Simulation summary

1. Y5As3 [P63/mcm]: r2SCAN energy above hull 105 meV/atom, cohesive energy 4.91 eV/atom, states at Fermi level 0.67 per eV per atom, unenhanced Sommerfeld coefficient 12.64 mJ/(mol K²), density 5.80 g/cm³
2. HgMgS2 [Cm]: r2SCAN vibrational entropy (50 K) 27.6 J/(mol K), vibrational entropy (100 K) 56.8 J/(mol K), vibrational entropy (200 K) 104.8 J/(mol K), vibrational entropy (298 K) 139.2 J/(mol K), vibrational entropy (600 K) 205.6 J/(mol K), vibrational entropy (1000 K) 256.0 J/(mol K)
3. NiBa2O4(001) surface [I4/mmm], d_slab = 12.9 Å: PBEsol+DMFT electronic heat capacity coefficient γ 5.523 mJ/(mol K²)
4. InCo8 [I4/mmm]: PBEsol+DMFT electronic heat capacity coefficient γ 152.64 mJ/(mol K²)
5. Ag3In with Cu on 2 of 15 Ag sites and Sn on 2 of 5 In sites: r2SCAN volume change on forming from the elements -5.73 %, heat of formation 0.00403 eV/atom, energy above competing phases 0.041 eV/atom
6. PdTa2Ti [P4mm]: r2SCAN energy above hull 67 meV/atom, cohesive energy 6.39 eV/atom, states at Fermi level 0.77 per eV per atom, unenhanced Sommerfeld coefficient 7.24 mJ/(mol K²), density 12.73 g/cm³, formation energy with spin-orbit coupling -0.216 eV/atom
7. calcium magnesium silicide (CaMgSi) [Pnma]: r2SCAN vibrational entropy (50 K) 3.9 J/(mol K), vibrational entropy (100 K) 21.0 J/(mol K), vibrational entropy (200 K) 57.0 J/(mol K), vibrational entropy (298 K) 83.1 J/(mol K), vibrational entropy (600 K) 133.2 J/(mol K), vibrational entropy (1000 K) 170.7 J/(mol K)
8. MnYbGe [P-62m]: r2SCAN energy above hull 17 meV/atom, cohesive energy 3.66 eV/atom, states at Fermi level 1.06 per eV per atom, unenhanced Sommerfeld coefficient 7.53 mJ/(mol K²), density 8.36 g/cm³, formation energy with spin-orbit coupling -0.631 eV/atom
9. La3Bi5O12 [I-43m]: r2SCAN vibrational entropy (50 K) 66 J/(mol K), vibrational entropy (100 K) 186 J/(mol K), vibrational entropy (200 K) 392 J/(mol K), vibrational entropy (298 K) 548 J/(mol K), vibrational entropy (600 K) 866 J/(mol K), vibrational entropy (1000 K) 1112 J/(mol K)
10. Ru5Sc4Y [P4/mmm]: r2SCAN energy above hull 23 meV/atom, cohesive energy 5.66 eV/atom, states at Fermi level 0.78 per eV per atom, unenhanced Sommerfeld coefficient 18.3 mJ/(mol K²), density 7.60 g/cm³
11. BiSb7Te12 [C2/m]: r²SCAN+rVV10 vibrational entropy (50 K) 204 J/(mol K), vibrational entropy (100 K) 466 J/(mol K), vibrational entropy (200 K) 786 J/(mol K), vibrational entropy (298 K) 980 J/(mol K), vibrational entropy (600 K) 1326 J/(mol K), vibrational entropy (1000 K) 1580 J/(mol K)
12. Cu2YCsP2 [P-3m1]: r2SCAN energy above hull 0.0 meV/atom, cohesive energy 4.07 eV/atom, states at Fermi level 0.12 per eV per atom, unenhanced Sommerfeld coefficient 1.74 mJ/(mol K²), density 5.20 g/cm³
13. ZnHg4Te5 [R3m]: r²SCAN+rVV10 energy above hull 14 meV/atom, cohesive energy 1.94 eV/atom, states at Fermi level 0.003 per eV per atom, unenhanced Sommerfeld coefficient 0.06 mJ/(mol K²), density 7.49 g/cm³, formation energy with spin-orbit coupling -0.236 eV/atom
14. CuIrTi4, (110)-oriented slab, thickness of about 8 Å, with substitution of the outermost Cu by Li: PBEsol+DMFT electronic heat capacity coefficient γ 24.396 mJ/(mol K²)
15. AlNi2 [Pnma]: r2SCAN energy above hull 86 meV/atom, cohesive energy 4.73 eV/atom, states at Fermi level 0.57 per eV per atom, unenhanced Sommerfeld coefficient 4.05 mJ/(mol K²), density 7.08 g/cm³
16. In2Pt8Mg [Immm]: r2SCAN energy above hull 69 meV/atom, cohesive energy 5.18 eV/atom, states at Fermi level 0.73 per eV per atom, unenhanced Sommerfeld coefficient 18.9 mJ/(mol K²), density 16.31 g/cm³, formation energy with spin-orbit coupling -0.427 eV/atom
17. Hf8PdGe4Te8 [R-3m]: r²SCAN, quasi-harmonic to first order, at constant pressure, with the electrons' part, if any heat capacity at constant pressure at 300 K by r2SCAN 517 J/(mol K)
18. FeSi [Pm-3m], +2% biaxial strain in the (110) plane: PBEsol+DMFT electronic heat capacity coefficient γ 1.658 mJ/(mol K²); vs experiment: FeSi (cubic, P213): Sommerfeld coefficient = 5.1 mJ/(mol K²) (linear term below 0.1 K, from defect-induced carriers)
19. Ag2MgSr [P63/mmc]: r2SCAN energy above hull 17 meV/atom, cohesive energy 2.54 eV/atom, states at Fermi level 0.45 per eV per atom, unenhanced Sommerfeld coefficient 4.28 mJ/(mol K²), density 5.21 g/cm³
20. AlGaSr2Se5 [Cmc21]: r²SCAN+rVV10 isochoric heat capacity (50 K) 82.8 J/(mol K), isochoric heat capacity (100 K) 154.8 J/(mol K), isochoric heat capacity (200 K) 200.7 J/(mol K), isochoric heat capacity (298 K) 213.3 J/(mol K), isochoric heat capacity (600 K) 221.4 J/(mol K), isochoric heat capacity (1000 K) 223.2 J/(mol K)
21. Ni3Sn4 (Ni → Zn substitution at 1 of 9 Ni sites): r2SCAN volume change on forming from the elements -11.4 %, heat of formation -0.212 eV/atom, energy above competing phases 0.0102 eV/atom
22. VCoMg14O16 [P4/mmm]: r²SCAN+U vibrational entropy (50 K) 6 J/(mol K), vibrational entropy (100 K) 48 J/(mol K), vibrational entropy (200 K) 243 J/(mol K), vibrational entropy (298 K) 451 J/(mol K), vibrational entropy (600 K) 925 J/(mol K), vibrational entropy (1000 K) 1312 J/(mol K)
23. Ni3Co(11-20) surface [R-3m], d_slab = 3.7 Å: PBEsol+DMFT electronic heat capacity coefficient γ 204.12 mJ/(mol K²)
24. PtPdSrAs2 [P21/c]: r²SCAN+rVV10, harmonic, at constant volume harmonic heat capacity at 298 K by r2SCAN 120.5 J/(mol K)
25. Mg5Pd [Pmma]: r2SCAN energy above hull 52 meV/atom, cohesive energy 2.34 eV/atom, states at Fermi level 0.37 per eV per atom, unenhanced Sommerfeld coefficient 5.28 mJ/(mol K²), density 3.09 g/cm³
26. Sc5PdCu4 [P4/mmm]: r2SCAN energy above hull 2 meV/atom, cohesive energy 4.38 eV/atom, states at Fermi level 0.62 per eV per atom, unenhanced Sommerfeld coefficient 14.7 mJ/(mol K²), density 5.67 g/cm³
27. Ga2Mn2Sc2C [C2/m]: PBEsol+DMFT electronic heat capacity coefficient γ 15.386 mJ/(mol K²)
28. Cu3Ni2Co2 [Imm2], under uniaxial strain of -0.5% in the [001] direction: PBEsol+DMFT electronic heat capacity coefficient γ 120.61 mJ/(mol K²)
29. Ta3B4 [Immm]: r2SCAN vibrational entropy (50 K) 4.9 J/(mol K), vibrational entropy (100 K) 28.0 J/(mol K), vibrational entropy (200 K) 75.6 J/(mol K), vibrational entropy (298 K) 119.0 J/(mol K), vibrational entropy (600 K) 218.4 J/(mol K), vibrational entropy (1000 K) 302.4 J/(mol K)
30. Sn6MgBa2 [P-3m1]: r2SCAN energy above hull 35 meV/atom, cohesive energy 3.29 eV/atom, states at Fermi level 0.40 per eV per atom, unenhanced Sommerfeld coefficient 8.46 mJ/(mol K²), density 6.13 g/cm³, formation energy with spin-orbit coupling -0.474 eV/atom
31. AuCaAs [P63mc]: PBEsol entropy at 298.15 K 124.62 J/(mol K)
32. Au6Sn2Ge [C2/m]: r2SCAN energy above hull 110 meV/atom, cohesive energy 3.39 eV/atom, states at Fermi level 0.35 per eV per atom, unenhanced Sommerfeld coefficient 7.38 mJ/(mol K²), density 13.04 g/cm³, formation energy with spin-orbit coupling 0.056 eV/atom